Computed values

Be2ZnSSe2 in Cmc21 | HSE12 | computed bandgap: 4.48 eV
zircon-type YAsO<sub>4</sub> in I4<sub>1</sub>/amd, No. 141, single point on the r2SCAN geometry | PBE0 | computed bandgap: 6.87 eV
Cs2LaNp3O12 in R-3m | DFT-HSE06 | computed bandgap: 2.38 eV
Cs2AgBr in P4/mmm | GW (G0W0@r2SCAN) | computed bandgap: 2.06 eV
rhombohedral Sr<sub>3</sub>EuRhO<sub>6</sub> in R-3c, No. 167 | DFT-HSE06 | computed bandgap: 2.37 eV
Ti5CN4 in R-3m | DFT-HSE06 | computed bandgap: 0.00 eV
CaLuAlO4 in Pnma, random alloy | DFT-HSE06 | computed bandgap: 5.67 eV
Sc3Bi2Sb in Immm | DFT-HSE06 | computed bandgap: 0.00 eV
monoclinic Li<sub>2</sub>ZnSnSe<sub>4</sub> in Pc, No. 7 | r2SCAN0 | computed bandgap: 3.60 eV; vs measured: band gap = 1.87 eV (monoclinic)
tetragonal LiYOSe in P4/nmm, No. 129 | DFT-HSE06 | computed bandgap: 3.54 eV
monoclinic NaCuTiTeSe<sub>2</sub> in P2<sub>1</sub>/m, No. 11 | DFT-r2SCAN | computed bandgap: 0.00 eV
monoclinic Fe<sub>3</sub>Co<sub>5</sub>Ni<sub>2</sub> in Cm, No. 8 | PBEsol+DMFT | computed bandgap: 0.00 eV